compound & symmetry & system & functional & κ-weighted median phonon group velocity for transport along the least conductive direction [km/s] & median relaxation time of heat-carrying phonons along the lowest-κ direction [ps] \\
\hline
SiS & #36 & for T = 600 K & r2SCAN+rVV10 & 1.9 & 17 \\